DFT results

Q: What does PBEsol give for Nb4Ag in I4/m?
A: The unit-cell volume (Z = 2) is 175.6 Å³ and the volume per atom is 17.56 Å³.